Simulation summary

According to r2SCAN, hexagonal Zr2SbP (P63/mmc) has a highest phonon frequency of 379 cm-1, a mean phonon frequency of 200 cm-1, a Debye temperature of the mean phonon frequency of 385 K, a widest phonon gap of 113 cm-1, a zero point energy of 37.3 meV/atom and an isochoric specific heat at 298 K of 0.272 J/(g K).